WInO4 in P21/c by r²SCAN -> D(E) averaged from about 0.4 eV below to about 0.4 eV above EF 0.397 states/eV per atom
YFe4As2 in P42/mnm by HSE -> D(E) averaged from about 0.4 eV below to about 0.4 eV above EF 0.253 states/eV per atom, spin polarization around the Fermi energy -52.60 %, maximum site-projected spin moment 2.836 Bohr magnetons
RhIr5Hf6 in P-1, V_Ir^{×} center (next to 7 Hf and 4 Ir), 24-atom simulation cell by GGA-PBEsol -> D(E) averaged from about 0.4 eV below to about 0.4 eV above EF 0.516 states/eV per atom
CsCl-type RhIn in Pm-3m, Ni substituting for Rh, 25% Ni by HSE -> D(E) averaged from about 0.4 eV below to about 0.4 eV above EF 0.456 states/eV per atom
GaRhMg2 in P63/mmc, Si_Ga center, 1 of 8 replaced by GGA-PBEsol -> D(E) averaged from about 0.4 eV below to about 0.4 eV above EF 0.498 states/eV per atom
Ti3MoPd2 in P-3m1 by BEEF-vdW -> D(E) averaged from about 0.4 eV below to about 0.4 eV above EF 1.022 states/eV per atom
Ni3Mn2Ge in R-3m by GAM -> D(E) averaged from about 0.4 eV below to about 0.4 eV above EF 0.632 states/eV per atom, spin polarization around the Fermi energy -28.50 %, maximum site-projected spin moment 3.926 Bohr magnetons
ordered PtSe1.5Te0.5 in C2/m by rev-vdW-DF2 -> D(E) averaged from about 0.4 eV below to about 0.4 eV above EF 0.336 states/eV per atom
Sc4InY3Te4 in I4mm by LDA -> D(E) averaged from about 0.4 eV below to about 0.4 eV above EF 0.941 states/eV per atom
hexagonal close-packed Al by HSE -> D(E) averaged from about 0.4 eV below to about 0.4 eV above EF 0.361 states/eV per atom
Sr2MgPd4Sb3 in P-4m2, Bi substituting for Sb (5-fold site), 16.7% Bi by HISS -> D(E) averaged from about 0.4 eV below to about 0.4 eV above EF 0.308 states/eV per atom
Al2ZnBa2 in C2/m, Au_Zn center, 1 of 7 replaced by HSE -> D(E) averaged from about 0.4 eV below to about 0.4 eV above EF 0.636 states/eV per atom
Mo4WV3 in P4/mmm by HSE -> D(E) averaged from about 0.4 eV below to about 0.4 eV above EF 0.489 states/eV per atom
Ca2RuRh3Si4 in P-4m2, neutral Ru interstitial, 30-atom cell by HSE -> D(E) averaged from about 0.4 eV below to about 0.4 eV above EF 0.296 states/eV per atom
VNiGa in P63/mmc, neutral Ga-on-Ni antisite, 36-atom cell by HISS -> D(E) averaged from about 0.4 eV below to about 0.4 eV above EF 0.401 states/eV per atom
Al5CuRh4 in P4/mmm, Co_Rh center (site 2 of 2), 1 of 16 replaced by N12 -> D(E) averaged from about 0.4 eV below to about 0.4 eV above EF 0.278 states/eV per atom